Task: estimate the r2SCAN result for YZrRh<sub>2</sub> (space group P4/mmm).
Answer: electric field gradient V<sub>zz</sub> at Y -4.78 ×10²¹ V/m², EFG asymmetry parameter η at the Y site 0.00, electric field gradient V<sub>zz</sub> at Zr 0.54 ×10²¹ V/m², EFG asymmetry parameter η at the Zr site 0.00, absolute value of the nuclear quadrupole coupling constant of zirconium 2.30 MHz and highest ν<sub>NQR</sub>(Zr) 0.690 MHz

Q: What does r2SCAN give for Ge<sub>In</sub>–W<sub>In</sub> in cubic diindium trioxide?
A: The E(d = 5.08 Å) − E(nearest pair) for q = +4 (lowest found) is 0.25 eV and the E(d = 5.13 Å) − E(nearest pair) for q = +4 (lowest found) is 0.26 eV.

Q: What does LDA give for TaPd<sub>2</sub>Pt (space group I4/mmm)?
A: The cell volume per atom is 14.8 Å3/atom.

Q: What does r2SCAN give for Zr<sub>5</sub>PtGa<sub>2</sub> (space group I4/mcm)?
A: The electric field gradient V<sub>zz</sub> at Ga is -4.08 ×10²¹ V/m², the EFG asymmetry parameter η at the Ga site is 0.80, the absolute value of the nuclear quadrupole coupling constant of gallium is 16.9 MHz and the highest ν<sub>NQR</sub>(Ga) is 9.29 MHz.

Task: estimate the r2SCAN result for In<sub>6</sub>AlAs<sub>5</sub>Sb<sub>2</sub> (space group P1).
Answer: a 4.364 angstrom, b 7.571 angstrom and cell parameter along the c axis 13.06 angstrom

Task: estimate the HISS result for SnIn<sub>2</sub>S<sub>2</sub>Te<sub>2</sub> (space group R3m).
Answer: N(E) within ~0.2 eV of E<sub>F</sub> 0.217 states/eV per atom

Task: estimate the HISS result for W<sub>4</sub>S<sub>5</sub>Se<sub>3</sub> (space group P3m1).
Answer: computed band-gap energy 0.87 eV

Q: What does PBEsol give for Mn3Pd5 (space group P2/m)?
A: The a is 5.400 angstrom, the b is 3.884 angstrom, the cell parameter along the c axis is 5.401 angstrom, the ρ<sub>calc</sub> is 10.23 g/cm³, the average nearest-neighbour interatomic distance is 2.665 angstrom and the β (conventional cell) is 92.50 degrees.

Task: estimate the r2SCAN result for NbAu<sub>8</sub>Al<sub>2</sub> (space group C2/m).
Answer: plasma frequency ω<sub>p</sub> 4.40 eV, root-mean-square Fermi velocity 5.62 ×10⁵ m/s, ρλ 15.3 ×10⁻¹⁶ Ω m², lowest plasma frequency ω<sub>p</sub> 3.58 eV, largest principal value of ω<sub>p</sub> 5.19 eV and ρλ along the most favorable axis 10.9 ×10⁻¹⁶ Ω m²

Task: estimate the r2SCAN+rVV10 result for YCuS2 (space group R-3m).
Answer: formation energy per atom -1.49 eV atom⁻¹

Task: estimate the r2SCAN result for ZnAl3 (space group R-3m).
Answer: Δ<sub>SC</sub> 0.11 meV, London penetration depth λ<sub>L</sub> 22 nm, coherence length ξ 1900 nm, Sommerfeld constant γ including the electron-phonon factor (1 + λ) 4.6 mJ/(K² mol of formula units), D(E<sub>F</sub>) including both spins 0.34 per eV per atom and unscreened plasma energy ħω_pl 10.7 eV

Q: What does rev-vdW-DF2 give for Hf<sub>2</sub>ZrTi<sub>2</sub>S<sub>10</sub> (space group C2/m) (remark: doubtful: the gap is so narrow that the bands may be inverted)?
A: The electron effective mass m* is 0.64 mₑ.

Q: What does r2SCAN give for K2CO3 (space group P21/c)?
A: The formation energy relative to the convex hull is 0.0 meV/atom, the cohesive energy per atom is 4.89 eV atom⁻¹ and the ρ<sub>calc</sub> is 2.47 g/cm³.
Measurements on K2CO3 (P21/c) find a density of 2.43 g/cm³ (monoclinic, given as specific gravity).

Q: What does HSE06+D3 give for C10H4F2O2Te (space group Pnma)?
A: The ρ<sub>calc</sub> is 2.247 g/cm³, the average nearest-neighbour interatomic distance is 1.274 angstrom, the b is 11.27 angstrom and the Te-site bond length averaged over the 2 nearest neighbours is 2.041 angstrom.

Task: estimate the r2SCAN + spin-orbit coupling result for tetragonal MnFeAs.
Answer: magnetization due to electron spin 0.74 T

Q: What does LDA give for NiZnTe (space group P4/nmm) (remark: doubtful: it includes the strain energy of another functional's geometry)?
A: The formation energy per atom is -0.06 eV atom⁻¹.

Task: estimate the r2SCAN+rVV10 result for Cs2CeAsS3Cl2 (space group Pnma).
Answer: electron DOS mass m<sub>de</sub> 11 mₑ, N<sub>C</sub> (300 K) 8.9e+20 cm^-3, energy offset of the next same-spin conduction band 0.00 eV, absolute energy difference between the majority- and minority-spin conduction band edges 0.51 eV, hole density-of-states effective mass 13 mₑ and effective DOS N<sub>v</sub> (T = 300 K) 1.2e+21 cm^-3

Q: What does r2SCAN give for RaLu2F8 (space group C2/m)?
A: The formation energy relative to the convex hull is 0.0 meV/atom, the cohesive energy per atom is 5.91 eV atom⁻¹, the ρ<sub>calc</sub> is 7.90 g/cm³ and the formation energy per atom including spin-orbit coupling is -4.345 eV atom⁻¹.

Task: estimate the WC result for NbIr<sub>2</sub> (space group I4/mmm).
Answer: N(E) within ~0.2 eV of E<sub>F</sub> 1.386 states/eV per atom and avg. Fermi velocity v<sub>F</sub> 2.902 10⁵ m/s

Q: What does r2SCAN+rVV10 give for GdHBr (space group R-3m)?
A: The maximum atomic magnetic moment μ<sub>max</sub> is 6.90 Bohr magnetons, the saturation magnetization is 0.00 T, the Fermi-level spin polarization magnitude is 0.00 % and the energy change from FM to the most stable non-FM ordering is -30 meV per magnetic atom.

Task: estimate the r2SCAN+rVV10 result for GaAl<sub>4</sub>Sb<sub>5</sub> (space group Imm2) (at 600 K).
Answer: third-order anharmonic force in classically sampled thermal configurations as a percent of the harmonic force 24, percentage of the inverse lifetime of heat-carrying phonons due to four-phonon collisions 26 and percentage contribution of tunneling to thermal conductivity 1

Q: What does r2SCAN give for Mg2Ag9Sn (space group P4/mmm)?
A: The N(E<sub>F</sub>) including spin-orbit coupling is 0.24 per eV per atom.

Q: What does r2SCAN+rVV10 give for Ba<sub>3</sub>As<sub>2</sub>S<sub>8</sub> (space group R-3m)?
A: The formation energy per atom is -1.29 eV atom⁻¹.

Q: What does r2SCAN give for PtF4 (space group Fdd2)?
A: The static dielectric constant is 4.5.